Computed values

CdGaPS (R3m); r²SCAN; ⟨V_Bader⟩(Cd) 20.4 Å^3; ⟨V_Bader⟩(Ga) 14.9 Å^3; ⟨V_Bader⟩(P) 27.8 Å^3; ⟨V_Bader⟩(S) 26.9 Å^3
GeInPt6 (P4/mmm); r²SCAN; ⟨V_Bader⟩(Pt) 16.8 Å^3; ⟨V_Bader⟩(In) 12.8 Å^3; ⟨V_Bader⟩(Ge) 11.9 Å^3
HoMoO6Sr2 (P21/c); r2SCAN+U; ⟨V_Bader⟩(Sr) 16.4 Å^3; ⟨V_Bader⟩(Ho) 12.6 Å^3; ⟨V_Bader⟩(Mo) 9.2 Å^3; ⟨V_Bader⟩(O) 13.9 Å^3
CoLaMg2 (Cmcm); r²SCAN; ⟨V_Bader⟩(La) 27.5 Å^3; ⟨V_Bader⟩(Mg) 12.9 Å^3; ⟨V_Bader⟩(Co) 38.6 Å^3
Ac2SbTe6Tl3 (C2/m); r2SCAN+rVV10; ⟨V_Bader⟩(Tl) 33.1 Å^3; ⟨V_Bader⟩(Ac) 27.7 Å^3; ⟨V_Bader⟩(Sb) 26.1 Å^3; ⟨V_Bader⟩(Te) 45.2 Å^3
H4KLiNa2 (Cmcm); r²SCAN; ⟨V_Bader⟩(K) 21.8 Å^3; ⟨V_Bader⟩(Na) 10.0 Å^3; ⟨V_Bader⟩(Li) 3.8 Å^3; ⟨V_Bader⟩(H) 18.0 Å^3
BiInTe (Pnma); r2SCAN+rVV10; ⟨V_Bader⟩(Bi) 37.7 Å^3; ⟨V_Bader⟩(In) 25.2 Å^3; ⟨V_Bader⟩(Te) 40.7 Å^3
NbO6Ra2Y (Fm-3m); r²SCAN; ⟨V_Bader⟩(Ra) 25.4 Å^3; ⟨V_Bader⟩(Y) 12.0 Å^3; ⟨V_Bader⟩(Nb) 8.9 Å^3; ⟨V_Bader⟩(O) 14.0 Å^3
F6MgNaZn (P42nm); r²SCAN; ⟨V_Bader⟩(Na) 7.4 Å^3; ⟨V_Bader⟩(Mg) 4.6 Å^3; ⟨V_Bader⟩(Zn) 7.6 Å^3; ⟨V_Bader⟩(F) 14.5 Å^3
ZrTi2Ir3 (P4/mmm); r²SCAN; ⟨V_Bader⟩(Zr) 13.5 Å^3; ⟨V_Bader⟩(Ti) 8.6 Å^3; ⟨V_Bader⟩(Ir) 21.3 Å^3
InMgNiRu (F-43m); r²SCAN; ⟨V_Bader⟩(Mg) 5.2 Å^3; ⟨V_Bader⟩(Ni) 16.1 Å^3; ⟨V_Bader⟩(Ru) 21.9 Å^3; ⟨V_Bader⟩(In) 16.9 Å^3
Ca3Ga3Ni2 (Cmcm); r²SCAN; ⟨V_Bader⟩(Ca) 14.8 Å^3; ⟨V_Bader⟩(Ni) 21.1 Å^3; ⟨V_Bader⟩(Ga) 26.2 Å^3
HoSe6Tb2Tl3 (C2/m); r2SCAN+rVV10; ⟨V_Bader⟩(Tl) 30.4 Å^3; ⟨V_Bader⟩(Tb) 17.0 Å^3; ⟨V_Bader⟩(Ho) 16.1 Å^3; ⟨V_Bader⟩(Se) 33.4 Å^3
Zr2CuZn2 (C2/m); r²SCAN; ⟨V_Bader⟩(Zr) 16.7 Å^3; ⟨V_Bader⟩(Cu) 16.8 Å^3; ⟨V_Bader⟩(Zn) 18.3 Å^3
B2 HgMg; r²SCAN; ⟨V_Bader⟩(Mg) 6.8 Å^3; ⟨V_Bader⟩(Hg) 34.3 Å^3
As3LaRh4 (P4/mmm); r²SCAN; ⟨V_Bader⟩(La) 22.3 Å^3; ⟨V_Bader⟩(Rh) 17.0 Å^3; ⟨V_Bader⟩(As) 17.5 Å^3